Os4FeGa5 (P4/mmm) was studied in r2SCAN meta-GGA (remark: doubtful: the result may have an error that comes from the set-up or the analysis), where its mean first-shell distance at the Os site equals 2.721 Å.